At the r²SCAN + SOC level, ZnBrCl (Cmc21, No. 36) shows a valence split off energy of 0.32 eV, a valence spin splitting of 0.00 meV, a valence spin splitting coefficient α of 0.10 eV Å, a conduction spin splitting of 0.00 meV and a conduction spin splitting coefficient α of 0.11 eV Å.